Formula & Space group & Functional & Colour CIELAB (L*) & Colour CIELAB (a*) & Colour CIELAB (b*) & Colour CIELAB (C*) \\
\hline
Cu2Hf4S & C2/m, no. 12 & r²SCAN & 75 & 1 & 7 & 7 \\
Ti3Ga2Al & C2/c & r²SCAN & 78 & 0.00 & 1 & 1 \\
BaPd3Al5 & Cmcm & r²SCAN & 78 & 9 & 12 & 15 \\
Sr2AgAuBi2 & P-6m2 & r2SCAN+rVV10 & 80 & -2 & 1 & 2 \\
InY3Te2 & Immm, no. 71 & r2SCAN+rVV10 & 68 & -1 & 5 & 5 \\
Ag2In8Ga & C2/m & r²SCAN & 94 & 0.00 & 1 & 1 \\
IrRhMg2 & Fm-3m, no. 225 & r²SCAN & 80 & 3 & 9 & 9 \\
Fe2Ge & P-3m1, no. 164 & r²SCAN & 81 & -5 & 8 & 9 \\
Rh5HfSc2Si2 & P4/mbm, no. 127 & r²SCAN & 72 & 3 & 0.00 & 3 \\
RhCaSi2 & Pnma, no. 62 & r²SCAN & 79 & -2 & 13 & 13 \\
Al3Ni2Tm & P6/mmm, no. 191 & r²SCAN & 75 & -6 & 6 & 8 \\
Cr4TaHf & F-43m, no. 216 & r²SCAN & 85 & -1 & 2 & 2 \\
Sn5Mg7 & C2/m, no. 12 & r²SCAN & 80 & 1 & -7 & 7 \\
SnPd5Te & P4/mmm, no. 123 & r²SCAN & 80 & 4 & 6 & 8 \\
Ta5Ru6Zn & Cmmm & r²SCAN & 77 & 1 & -4 & 4 \\
Rh2PaCa2 & C2/c, no. 15 & r²SCAN & 73 & 6 & -1 & 6 \\